Computed values

r²SCAN run on O2SSeSr2Zn2 (space group P3m1, trigonal) (remark: without LO-TO splitting) finished: highest phonon wavenumber at q = 0 (without LO–TO splitting) = 610 cm-1
r2SCAN+U run on Ga4O9V2 (space group C2/m, monoclinic) finished: theoretical direct band gap = 1.68 eV, theoretical fundamental gap including spin–orbit effects = 1.67 eV
r²SCAN run on Cs3Ta(O2)4 (space group I-42m), at 300 K finished: lattice thermal conductivity (κl) along [100] = 0.71 W/(m K), κ_lat (b axis) = 0.71 W/(m K), κph ∥ c = 0.75 W/(m K)
r²SCAN run on CeCu2Ge2 (space group I4/mmm, tetragonal) finished: principal component of the electric field gradient at the copper site = -1.27 ×10²¹ V/m², Cu quadrupolar asymmetry parameter ηQ = 0.00, size of the Cu NMR quadrupolar coupling CQ = 6.73 MHz, max. NQR freq. (Cu) = 3.37 MHz, principal component of the electric field gradient at the germanium site = 7.65 ×10²¹ V/m², Ge quadrupolar asymmetry parameter ηQ = 0.00